First-principles data

[PBEsol+DMFT at 600 K with no U on the anions] BaCo2Sb2O8 in R-3, double counting: following, bands: pbesol, kelvin: 600, wavelength: 633: PM-state gap in the DMFT optical-response calculation = 0.8 eV, 633 nm optical reflectivity within DMFT = 16 %, α_DMFT(λ = 633 nm) = 1.8 per μm, optical absorption edge of the insulator at α = 5 μm⁻¹ from dynamical mean-field theory = 2.3 eV, share of incident solar energy absorbed by a 200 nm thin film in DMFT = 34 %
[r²SCAN+rVV10] Tl2CeBiSe4 in P2/m: E_form = -1.04 eV/atom
[hybrid DFT (HSE06)] Ba2CuSn2F14 in C2/c: theoretical Eg = 5.27 eV
[HSE03] Sc2W2BC2 in P1, (001) in-plane biaxial strain of -1.6%: mean density of states in a window of roughly ±0.4 eV centred on EF = 0.344 states/eV per atom
[r²SCAN + SOC] Sr3GaP3 in Cmce, conduction-band electrons (remark: The undoped crystal's own electrons and holes change the coefficient by 10 μV/K or more up to 10¹⁸ per cm³ at 900 K, and the second set's often at heavier doping and lower temperature too. Those values hang on the gap, and on giving electrons and holes the same relaxation time. r2SCAN usually makes a gap too narrow. HSE06 gives these bands a gap of 1.37 eV): (PF/τ)_max (600 K) = 10 ×10¹⁰ W/(m K² s), (PF/τ)_max (900 K) = 18 ×10¹⁰ W/(m K² s)
[r²SCAN+rVV10] Li2BaHfCl8 in C2/m: a-axis hole effective mass = 0.43 m0, mh* along b = 32 m0
[HISS] TiMn2S6, neutral Mn vacancy in a sheet, 27-atom cell (remark: doubtful): electron affinity (EA) = 5.86 eV
[DFT (r2SCAN)] 4H-SiC with a Hf0.9Zr0.1O2 overlayer (remark: a learned potential made the glass): dielectric layer mass density = 8.398 g cm⁻³, insulator's high-frequency relative permittivity ε∞ = 4.052
[DFT (r2SCAN)] Cu2AuGa in Pmmn: position of the reflectivity dip = 480 nm, reflectivity at the dip wavelength = 49 %
[DFT (r2SCAN)] KAuP2 in C2/c: NN P–P separation = 2.20 Å, closest Au–P contact distance = 2.37 Å, closest K–Au contact distance = 3.20 Å
[r²SCAN+rVV10] amorphous As40Te42Se18 (remark: a learned potential made the glass): mass density = 5.07 g cm⁻³
[DFT (r2SCAN)] CuGaPb2 in I4/mcm: ρ = 10.02 g cm⁻³, energy above the lowest-energy combination of other phases = 148 meV/atom, cohesive energy = 3.00 eV/atom, DOS(EF) = 0.44 per eV per atom
[DFT (r2SCAN)] CuVF6 in P-1, temp. 300 K: median phonon mean free path for heat conduction = 12 nm, thermal-conductivity-weighted median phonon group velocity = 2.7 km/s, median lifetime of the phonons responsible for heat conduction = 4.1 ps
[PBEsol+DMFT] Cu3Ni in P63/mmc: maximum long-time d-shell magnetic moment in the paramagnetic phase = 0.154 Bohr magnetons, largest unscreened (instantaneous) d-shell local moment = 0.967 Bohr magnetons, m*/m_band = 1.359
[r²SCAN with HSE06 band edges] Ba3AlF9 in Pnma, Ti on Al's site: Franck-Condon shift dFC for capture of a hole by a center of charge 0 = 1.78 eV, mean phonon energy Eph for capture of a hole by the 0 charge state = 56 meV, lower bound on the Huang–Rhys factor S for hole capture in charge state 0 = 31.7, emission bandwidth at 300 K for hole capture by a center of charge 0 = 0.84 eV
[r²SCAN+rVV10] FrCmCl4 in P-1: F_vib including zero-point energy at 50 K = 22 meV/atom, F_vib including zero-point energy at 100 K = 14 meV/atom, F_vib including zero-point energy at 200 K = -14 meV/atom, F_vib including zero-point energy at 298 K = -53 meV/atom, F_vib including zero-point energy at 600 K = -218 meV/atom, F_vib including zero-point energy at 1000 K = -496 meV/atom
[r²SCAN with HSE06 band edges] ZnGa2SiAs4 in I-42m, chromium substituting for zinc: charge-state transition level (+/0) referenced to the VBM = 0.35 eV, charge-state transition level (+/0) under the CBM = 1.33 eV, charge-state transition level (0/−) referenced to the VBM = 1.08 eV, charge-state transition level (0/−) under the CBM = 0.60 eV
[DFT (r2SCAN)] Y4Sn2Ge in C2/m: E_form = -0.83 eV/atom
[B3LYP] ordered Sn0.9375Ge0.0625O2 in Fmmm: E_form = -1.65 eV/atom
[r²SCAN+rVV10] Pmmn RuB2(100) on Fd-3m C(111): shortest distance across the interface = 1.62 Å
[r²SCAN+U] NiCo2Ti3(PO4)6 in R3: average Bader charge of Ni = 1.47 e, average Bader charge of Co = 1.52 e, average Bader charge of Ti = 2.48 e, average Bader charge of P = 3.90 e, average Bader charge of O = -1.47 e
[r²SCAN+rVV10] NaPb2InCl6 in R3: magnitude of the In quadrupole coupling constant = 22.4 MHz, highest nuclear quadrupole resonance frequency of indium = 3.74 MHz
[DFT (r2SCAN)] SrLa5F17 in P1 (remark: signs depend on the cell's orientation): electro-optical coefficient r63 = 0.06 pm/V, electro-optical coefficient r31 = 0.06 pm/V, electro-optical coefficient r33 = -0.06 pm/V, electro-optical coefficient r13 = 0.04 pm/V, electro-optical coefficient r62 = 0.04 pm/V, electro-optical coefficient r61 = -0.03 pm/V
[DFT (r2SCAN)] Hf3RhPd2Al3 in P-62m: DOS at EF = 0.59 per eV per atom